Crystal; Symmetry; Theory; Result
monoclinic C4H12Br4CuN2; #15; r2SCAN+rVV10; "stiffness matrix element C44 2.7 GPa; stiffness matrix element C55 7.8 GPa; stiffness matrix element C66 9.4 GPa; stiffness matrix element C15 3.1 GPa; stiffness matrix element C25 0.8 GPa; stiffness matrix element C35 -1.2 GPa"
orthorhombic CaLaZn10; #47; r2SCAN meta-GGA; "stiffness matrix element C44 32.5 GPa; stiffness matrix element C55 54.4 GPa; stiffness matrix element C66 57.2 GPa"
monoclinic Li2Ni3(P2O7)2; #14; r2SCAN+U; "stiffness matrix element C11 156 GPa; stiffness matrix element C12 57.6 GPa; stiffness matrix element C13 47.3 GPa; stiffness matrix element C22 165 GPa; stiffness matrix element C23 61.0 GPa; stiffness matrix element C33 168 GPa"
Bi(HSeO3)(SeO3); Cmc21; r2SCAN+rVV10 and r2SCAN; "stiffness matrix element C44 2.3 GPa; stiffness matrix element C55 0.9 GPa; stiffness matrix element C66 12.1 GPa"
monoclinic MnTa6C3S6; #12; r2SCAN meta-GGA; "stiffness matrix element C11 279 GPa; stiffness matrix element C12 73.5 GPa; stiffness matrix element C13 46.6 GPa; stiffness matrix element C22 280 GPa; stiffness matrix element C23 46.3 GPa; stiffness matrix element C33 132 GPa"
monoclinic LiSmP4O12; #15; r2SCAN meta-GGA; "stiffness matrix element C44 38.5 GPa; stiffness matrix element C55 34.5 GPa; stiffness matrix element C66 26.3 GPa; stiffness matrix element C15 9.9 GPa; stiffness matrix element C25 5.0 GPa; stiffness matrix element C35 16.0 GPa"
CrRh8; I4/mmm; r2SCAN meta-GGA; "stiffness matrix element C11 479 GPa; stiffness matrix element C12 98.4 GPa; stiffness matrix element C13 178 GPa; stiffness matrix element C33 395 GPa; stiffness matrix element C44 190 GPa; stiffness matrix element C66 113 GPa"
orthorhombic Fe3Co; #51; r2SCAN meta-GGA; "stiffness matrix element C11 288 GPa; stiffness matrix element C12 154 GPa; stiffness matrix element C13 147 GPa; stiffness matrix element C22 337 GPa; stiffness matrix element C23 93.4 GPa; stiffness matrix element C33 357 GPa"
Ca3Ag2Au2; Cmmm; r2SCAN meta-GGA; "stiffness matrix element C11 69.3 GPa; stiffness matrix element C12 41.2 GPa; stiffness matrix element C13 40.3 GPa; stiffness matrix element C22 84.2 GPa; stiffness matrix element C23 28.8 GPa; stiffness matrix element C33 58.4 GPa"
monoclinic Sr2Mg3Zn2; #12; r2SCAN meta-GGA; "stiffness matrix element C11 45.2 GPa; stiffness matrix element C12 27.1 GPa; stiffness matrix element C13 16.7 GPa; stiffness matrix element C22 51.7 GPa; stiffness matrix element C23 27.8 GPa; stiffness matrix element C33 44.9 GPa"
tetragonal Sc4IrAg3; #123; r2SCAN meta-GGA; "stiffness matrix element C11 115 GPa; stiffness matrix element C12 105 GPa; stiffness matrix element C13 90.7 GPa; stiffness matrix element C33 123 GPa; stiffness matrix element C44 55.2 GPa; stiffness matrix element C66 43.2 GPa"
tetragonal Mn2Pd5Cu; #139; r2SCAN meta-GGA; "stiffness matrix element C11 251 GPa; stiffness matrix element C12 83.8 GPa; stiffness matrix element C13 145 GPa; stiffness matrix element C33 204 GPa; stiffness matrix element C44 93.6 GPa; stiffness matrix element C66 45.2 GPa"